Crystal	Space group	Case	Theory	Remark	Result
Tb3WO6(BO3)	P63	interstitial H	r2SCAN with HSE06 band edges	4f levels left out	E(1+/0) - E$_{VBM}$ 3.64 eV; E$_{CBM}$ - E(1+/0) 1.22 eV
V$_3$Si deposited on InAlAs$_2$ (110)	-	-	r2SCAN with HSE06 band edges	this method failed a lab check: a barrier's change between two contacts on one III–V crystal; this method failed a lab check: a barrier's change between two nitrides or other such compounds on Si or Ge	Φ$_{Bn}$ 0.49 eV; Φ$_{Bp}$ 0.87 eV
double perovskite La$_2$MgTiO$_6$	-	-	r2SCAN	-	high-frequency dielectric constant ε$_∞$ 4.78
PbCl2F	I4/mmm	-	HISS	doubtful: it includes the strain energy of another functional's geometry	PbF$_3$–PbCl$_3$ mixing energy (Fm-3m endmembers as reference) -7.515 meV atom⁻¹
KLiBeTe2	P3m1	-	PBEsol	-	reciprocal of the direction-averaged inverse hole effective mass 0.454 m0; Voigt–Reuss–Hill shear modulus 15.38 GPa; isotropic Young's modulus in the Voigt–Reuss–Hill (VRH) scheme 39.09 GPa; elastic modulus C$_{11}$ 50.73 GPa; elastic modulus C$_{12}$ 22.83 GPa
BaSrBiAsO$_6$	R3	-	PET-OMat-S (machine-learned potential)	-	elastic modulus C$_{44}$ 22.25 GPa; Voigt-Reuss-Hill Poisson ratio ν$_{VRH}$ 0.423; longitudinal sound speed in the polycrystalline material 4.666 km s⁻¹; transverse sound velocity v$_t$ of the polycrystalline aggregate 1.706 km s⁻¹; Debye temperature (elastic) 235.8 K
La2ZnTiO6	P21/c	Al on Ti's site, in the growth that favours it most	r2SCAN with HSE06 band edges	-	formation energy for E$_F$ in the middle of the band gap -0.28 eV
ScRuPtAl	Pmmm	-	r2SCAN	-	spectral extent of optical hyperbolicity 0.00 eV; average interband ε₂ between 800 and 2500 nm 32
HfTiTa$_2$Mo$_2$Pb$_2$	Cmmm	-	PBEsol	-	net magnetization 0.00 Bohr magnetons per atom
amorphous Si$_{0.4}$N$_{0.4}$O$_{0.2}$	-	holes trapped by the film itself, mean of the individual site values	HSE06	this method failed its lab check in oxides; a learned potential made the glass; often metastable	E$_{CBM}$ - E(2+/1+) 5.18 eV
cristobalite-type PON	I2$_1$2$_1$2$_1$	-	r2SCAN	-	crystallographic density D$_x$ 2.71 g/cm^3; energy relative to competing phases -56 meV atom⁻¹; E$_{coh}$ per atom 4.96 eV per atom
InAlHfO$_5$	P2/m	-	r2SCAN+rVV10	-	atomic volume 12.7 Å³ per atom